Calculated properties

strontium monoaluminate (SrAl2O4) [C2, No. 5], hole transport / HSE06 with spin–orbit coupling (remark: The holes are so heavy that they may hop rather than move in bands, which the calculation assumes) / Seebeck coefficient at 600 K (doping 1e+18 per cm³): 846 μV/K / Seebeck coefficient at 600 K (doping 1e+19 per cm³): 648 μV/K / Seebeck coefficient at 600 K (doping 1e+20 per cm³): 449 μV/K / Seebeck coefficient at 600 K (doping 1e+21 per cm³): 250 μV/K
Sb2Te5 [C2/m, No. 12], hole transport / r2SCAN with spin–orbit coupling (remark: The undoped crystal's own electrons and holes change the coefficient by 10 μV/K or more up to 10¹⁹ per cm³ at 600 K and up to 10¹⁹ at 900 K, and the second set's often at heavier doping and lower temperature too. Those values, of which some even have their sign reversed, hang on the gap, and on giving electrons and holes the same relaxation time. r2SCAN usually makes a gap too narrow. HSE06 gives these bands a gap of 0.49 eV) / Seebeck coefficient at 600 K (doping 1e+18 per cm³): 13 μV/K / Seebeck coefficient at 600 K (doping 1e+19 per cm³): 297 μV/K / Seebeck coefficient at 600 K (doping 1e+20 per cm³): 155 μV/K / Seebeck coefficient at 600 K (doping 1e+21 per cm³): 43 μV/K
AgGaP2S6 [C2, No. 5], electrons as charge carriers / HSE06 with spin–orbit coupling / Seebeck coefficient at 600 K (doping 1e+18 per cm³): -468 μV/K / Seebeck coefficient at 600 K (doping 1e+19 per cm³): -274 μV/K / Seebeck coefficient at 600 K (doping 1e+20 per cm³): -118 μV/K / Seebeck coefficient at 600 K (doping 1e+21 per cm³): -72 μV/K
3R-CuO2Rh, hole transport / r2SCAN with spin–orbit coupling (remark: The undoped crystal's own electrons and holes change the coefficient by 10 μV/K or more up to 10¹⁹ per cm³ at 900 K, and the second set's often at heavier doping and lower temperature too. Those values, of which some even have their sign reversed, hang on the gap, and on giving electrons and holes the same relaxation time. r2SCAN usually makes a gap too narrow. HSE06 gives these bands a gap of 2.26 eV) / Seebeck coefficient at 600 K (doping 1e+18 per cm³): 795 μV/K / Seebeck coefficient at 600 K (doping 1e+19 per cm³): 606 μV/K / Seebeck coefficient at 600 K (doping 1e+20 per cm³): 408 μV/K / Seebeck coefficient at 600 K (doping 1e+21 per cm³): 212 μV/K
CFNSSn [Pnma, No. 62], hole transport / r2SCAN with spin–orbit coupling / Seebeck coefficient at 600 K (doping 1e+18 per cm³): 697 μV/K / Seebeck coefficient at 600 K (doping 1e+19 per cm³): 499 μV/K / Seebeck coefficient at 600 K (doping 1e+20 per cm³): 303 μV/K / Seebeck coefficient at 600 K (doping 1e+21 per cm³): 123 μV/K
γ-lithium beryllium silicate, electrons as charge carriers / r2SCAN with spin–orbit coupling / Seebeck coefficient at 600 K (doping 1e+18 per cm³): -512 μV/K / Seebeck coefficient at 600 K (doping 1e+19 per cm³): -316 μV/K / Seebeck coefficient at 600 K (doping 1e+20 per cm³): -138 μV/K
thallium cadmium trichloride (TlCdCl3) [Pnma, No. 62], electrons as charge carriers / r2SCAN with spin–orbit coupling / Seebeck coefficient at 600 K (doping 1e+18 per cm³): -603 μV/K / Seebeck coefficient at 600 K (doping 1e+19 per cm³): -404 μV/K / Seebeck coefficient at 600 K (doping 1e+20 per cm³): -207 μV/K / Seebeck coefficient at 600 K (doping 1e+21 per cm³): -53 μV/K
colquiriite-type CaF6GaLi, hole transport / r2SCAN with spin–orbit coupling (remark: The holes are so heavy that they may hop rather than move in bands, which the calculation assumes) / Seebeck coefficient at 600 K (doping 1e+18 per cm³): 959 μV/K / Seebeck coefficient at 600 K (doping 1e+19 per cm³): 761 μV/K / Seebeck coefficient at 600 K (doping 1e+20 per cm³): 563 μV/K / Seebeck coefficient at 600 K (doping 1e+21 per cm³): 365 μV/K
Ba2O5W [Pnma, No. 62], hole transport / r2SCAN with spin–orbit coupling (remark: The holes are so heavy that they may hop rather than move in bands, which the calculation assumes) / Seebeck coefficient at 600 K (doping 1e+18 per cm³): 806 μV/K / Seebeck coefficient at 600 K (doping 1e+19 per cm³): 608 μV/K / Seebeck coefficient at 600 K (doping 1e+20 per cm³): 410 μV/K / Seebeck coefficient at 600 K (doping 1e+21 per cm³): 212 μV/K
Sr6N2Te3 [I4/mmm], electrons / HSE06 with spin–orbit coupling / Seebeck coefficient at 600 K (doping 1e+18 per cm³): -596 μV/K / Seebeck coefficient at 600 K (doping 1e+19 per cm³): -398 μV/K / Seebeck coefficient at 600 K (doping 1e+20 per cm³): -208 μV/K / Seebeck coefficient at 600 K (doping 1e+21 per cm³): -48 μV/K
SnSrZn [P6_3/mmc, No. 194], hole transport / HSE06 with spin–orbit coupling / Seebeck coefficient at 600 K (doping 1e+18 per cm³): -26 μV/K / Seebeck coefficient at 600 K (doping 1e+19 per cm³): -22 μV/K / Seebeck coefficient at 600 K (doping 1e+20 per cm³): 13 μV/K
monoclinic lithium boronitride, hole transport / r2SCAN with spin–orbit coupling / Seebeck coefficient at 600 K (doping 1e+18 per cm³): 730 μV/K / Seebeck coefficient at 600 K (doping 1e+19 per cm³): 531 μV/K / Seebeck coefficient at 600 K (doping 1e+20 per cm³): 334 μV/K / Seebeck coefficient at 600 K (doping 1e+21 per cm³): 151 μV/K
O11Te4Y2 [C2/c, No. 15], hole transport / r2SCAN with spin–orbit coupling / Seebeck coefficient at 600 K (doping 1e+18 per cm³): 721 μV/K / Seebeck coefficient at 600 K (doping 1e+19 per cm³): 523 μV/K / Seebeck coefficient at 600 K (doping 1e+20 per cm³): 326 μV/K / Seebeck coefficient at 600 K (doping 1e+21 per cm³): 140 μV/K
MgAs2 [I4122], holes / r2SCAN with spin–orbit coupling / Seebeck coefficient at 600 K (doping 1e+18 per cm³): 492 μV/K / Seebeck coefficient at 600 K (doping 1e+19 per cm³): 299 μV/K / Seebeck coefficient at 600 K (doping 1e+20 per cm³): 139 μV/K / Seebeck coefficient at 600 K (doping 1e+21 per cm³): 96 μV/K
ordered Ga0.75Al0.25N [Cm, No. 8], electrons as charge carriers / HSE06 with spin–orbit coupling / Seebeck coefficient at 600 K (doping 1e+18 per cm³): -397 μV/K / Seebeck coefficient at 600 K (doping 1e+19 per cm³): -207 μV/K / Seebeck coefficient at 600 K (doping 1e+20 per cm³): -67 μV/K
CuK2NbSe4 [Fddd, No. 70], electrons as charge carriers / r2SCAN with spin–orbit coupling / Seebeck coefficient at 600 K (doping 1e+18 per cm³): -688 μV/K / Seebeck coefficient at 600 K (doping 1e+19 per cm³): -490 μV/K / Seebeck coefficient at 600 K (doping 1e+20 per cm³): -293 μV/K / Seebeck coefficient at 600 K (doping 1e+21 per cm³): -108 μV/K
Ba2Te3 [P-1], electrons / HSE06 with spin–orbit coupling / Seebeck coefficient at 600 K (doping 1e+18 per cm³): -590 μV/K / Seebeck coefficient at 600 K (doping 1e+19 per cm³): -393 μV/K / Seebeck coefficient at 600 K (doping 1e+20 per cm³): -204 μV/K / Seebeck coefficient at 600 K (doping 1e+21 per cm³): -70 μV/K
Al2SSi [I-42d, No. 122], electrons as charge carriers / HSE06 with spin–orbit coupling / Seebeck coefficient at 600 K (doping 1e+18 per cm³): -526 μV/K / Seebeck coefficient at 600 K (doping 1e+19 per cm³): -331 μV/K / Seebeck coefficient at 600 K (doping 1e+20 per cm³): -158 μV/K / Seebeck coefficient at 600 K (doping 1e+21 per cm³): -54 μV/K
Cs2F6KY [Fm-3m, No. 225], electrons as charge carriers / HSE06 with spin–orbit coupling / Seebeck coefficient at 600 K (doping 1e+18 per cm³): -488 μV/K / Seebeck coefficient at 600 K (doping 1e+19 per cm³): -293 μV/K / Seebeck coefficient at 600 K (doping 1e+20 per cm³): -120 μV/K
C6H12CaO14P2 [P-1, No. 2], hole transport / r2SCAN with spin–orbit coupling (remark: The holes are so heavy that they may hop rather than move in bands, which the calculation assumes) / Seebeck coefficient at 600 K (doping 1e+18 per cm³): 809 μV/K / Seebeck coefficient at 600 K (doping 1e+19 per cm³): 610 μV/K / Seebeck coefficient at 600 K (doping 1e+20 per cm³): 412 μV/K / Seebeck coefficient at 600 K (doping 1e+21 per cm³): 208 μV/K
GaP3Sr3 [Cmce, No. 64], hole transport / HSE06 with spin–orbit coupling / Seebeck coefficient at 600 K (doping 1e+18 per cm³): 626 μV/K / Seebeck coefficient at 600 K (doping 1e+19 per cm³): 429 μV/K / Seebeck coefficient at 600 K (doping 1e+20 per cm³): 244 μV/K / Seebeck coefficient at 600 K (doping 1e+21 per cm³): 100 μV/K
La3NbO7 [Cmcm, No. 63], electrons as charge carriers / HSE06 with spin–orbit coupling / Seebeck coefficient at 600 K (doping 1e+18 per cm³): -731 μV/K / Seebeck coefficient at 600 K (doping 1e+19 per cm³): -532 μV/K / Seebeck coefficient at 600 K (doping 1e+20 per cm³): -334 μV/K / Seebeck coefficient at 600 K (doping 1e+21 per cm³): -134 μV/K
MgS4ScY [Imma, No. 74], hole transport / r2SCAN with spin–orbit coupling / Seebeck coefficient at 600 K (doping 1e+18 per cm³): 695 μV/K / Seebeck coefficient at 600 K (doping 1e+19 per cm³): 497 μV/K / Seebeck coefficient at 600 K (doping 1e+20 per cm³): 305 μV/K / Seebeck coefficient at 600 K (doping 1e+21 per cm³): 140 μV/K
Cd2CuInS4 [I-42m, No. 121], hole transport / r2SCAN with spin–orbit coupling (remark: The undoped crystal's own electrons and holes change the coefficient by 10 μV/K or more up to 10¹⁸ per cm³ at 600 K and up to 10¹⁹ at 900 K, and the second set's often at heavier doping and lower temperature too. Those values, of which some even have their sign reversed, hang on the gap, and on giving electrons and holes the same relaxation time. r2SCAN usually makes a gap too narrow. HSE06 gives these bands a gap of 1.47 eV) / Seebeck coefficient at 600 K (doping 1e+18 per cm³): 594 μV/K / Seebeck coefficient at 600 K (doping 1e+19 per cm³): 528 μV/K / Seebeck coefficient at 600 K (doping 1e+20 per cm³): 336 μV/K / Seebeck coefficient at 600 K (doping 1e+21 per cm³): 159 μV/K
langasite-type Ba3Ga2Ge4O14, hole transport / HSE06 with spin–orbit coupling (remark: The holes are so heavy that they may hop rather than move in bands, which the calculation assumes) / Seebeck coefficient at 600 K (doping 1e+18 per cm³): 807 μV/K / Seebeck coefficient at 600 K (doping 1e+19 per cm³): 608 μV/K / Seebeck coefficient at 600 K (doping 1e+20 per cm³): 410 μV/K / Seebeck coefficient at 600 K (doping 1e+21 per cm³): 214 μV/K
Ba2ClN [R-3m, No. 166], electrons as charge carriers / HSE06 with spin–orbit coupling / Seebeck coefficient at 600 K (doping 1e+18 per cm³): -618 μV/K / Seebeck coefficient at 600 K (doping 1e+19 per cm³): -420 μV/K / Seebeck coefficient at 600 K (doping 1e+20 per cm³): -228 μV/K / Seebeck coefficient at 600 K (doping 1e+21 per cm³): -77 μV/K
sodium orthothiostannate (Na4SnS4) [P-42_1c, No. 114], electrons as charge carriers / r2SCAN with spin–orbit coupling / Seebeck coefficient at 600 K (doping 1e+18 per cm³): -454 μV/K / Seebeck coefficient at 600 K (doping 1e+19 per cm³): -261 μV/K / Seebeck coefficient at 600 K (doping 1e+20 per cm³): -99 μV/K
Y2ScIn3Se6 [C2/m], holes / r2SCAN with spin–orbit coupling (remark: The undoped crystal's own electrons and holes change the coefficient by 10 μV/K or more up to 10¹⁸ per cm³ at 900 K, and the second set's often at heavier doping and lower temperature too. Those values hang on the gap, and on giving electrons and holes the same relaxation time. r2SCAN usually makes a gap too narrow. HSE06 gives these bands a gap of 0.95 eV) / Seebeck coefficient at 600 K (doping 1e+18 per cm³): 404 μV/K / Seebeck coefficient at 600 K (doping 1e+19 per cm³): 219 μV/K / Seebeck coefficient at 600 K (doping 1e+20 per cm³): 76 μV/K
Ba2N2O11Ti6 [Cm, No. 8], hole transport / HSE06 with spin–orbit coupling / Seebeck coefficient at 600 K (doping 1e+18 per cm³): 732 μV/K / Seebeck coefficient at 600 K (doping 1e+19 per cm³): 534 μV/K / Seebeck coefficient at 600 K (doping 1e+20 per cm³): 335 μV/K / Seebeck coefficient at 600 K (doping 1e+21 per cm³): 131 μV/K
AsBaMgPSr [Cmc2_1, No. 36], hole transport / HSE06 with spin–orbit coupling / Seebeck coefficient at 600 K (doping 1e+18 per cm³): 589 μV/K / Seebeck coefficient at 600 K (doping 1e+19 per cm³): 394 μV/K / Seebeck coefficient at 600 K (doping 1e+20 per cm³): 220 μV/K / Seebeck coefficient at 600 K (doping 1e+21 per cm³): 91 μV/K
AsNdPd [P6_3/mmc, No. 194], electrons as charge carriers / r2SCAN with spin–orbit coupling (remark: The undoped crystal's own electrons and holes change the coefficient by 10 μV/K or more up to 10²¹ per cm³ at 300 K, up to 10²¹ at 600 K and up to 10²¹ at 900 K, and the second set's often at heavier doping and lower temperature too. Those values hang on the overlap, and on giving electrons and holes the same relaxation time. r2SCAN can close a real gap. In the DFT code and without spin-orbit coupling, HSE06 gives these bands no gap) / Seebeck coefficient at 600 K (doping 1e+18 per cm³): -13 μV/K / Seebeck coefficient at 600 K (doping 1e+19 per cm³): -13 μV/K / Seebeck coefficient at 600 K (doping 1e+20 per cm³): -15 μV/K / Seebeck coefficient at 600 K (doping 1e+21 per cm³): -33 μV/K
La3MoN5 [I4/mcm, No. 140], hole transport / HSE06 with spin–orbit coupling / Seebeck coefficient at 600 K (doping 1e+18 per cm³): 740 μV/K / Seebeck coefficient at 600 K (doping 1e+19 per cm³): 542 μV/K / Seebeck coefficient at 600 K (doping 1e+20 per cm³): 344 μV/K / Seebeck coefficient at 600 K (doping 1e+21 per cm³): 153 μV/K